compound  space group  system  theory  remark  lowest optical phonon at the zone centre (negative if imaginary) [cm⁻¹]
Cd1 Mg5 S2 Se2 Te2  P1  -  HSE06 hybrid DFT  -  48.75
Ag2 As1 P1 Sr2  P-6m2  at 2 GPa  PET-MAD-S 1.6+D3(BJ) (machine-learned potential)  -  62.34
SrCrGe  P4/nmm  -  SevenNet-0 (machine-learned potential)  not the ground state  68.61
O4 Sb1 Y1  I4_1/a  -  MACE-MPA-0 (machine-learned potential)  -  83.11
Ag1 Cu4 Sn1  F-43m  -  HSE06 hybrid DFT  -  63.80
Al3 Au4  I4/mmm  +3.6% shear strain between [110] and [001]  SevenNet-0 (machine-learned potential)  -  11.19
BaIn2Sb  P4mm  -  HISS  -  57.92
C1 Se2 Ta1 V1  P3m1  +1.5% biaxial strain in the (11-20) plane, other dimensions held  HSE06+D3(BJ)  -  112.9
Al3 In1 P2 Sb2  R3m  -  HSE06 hybrid DFT  -  45.69
Al2 N7 Sc3 Y2  R-3m  -  HSE06 hybrid DFT  -  76.65
La2Pt2Al  Immm  -  MACE-MPA-0 (machine-learned potential)  -  66.26
CuF3 (copper(III) fluoride)  P6_322  -2% biaxial strain in the (10-10) plane  PET-MAD-S 1.6 (machine-learned potential)  -  169.5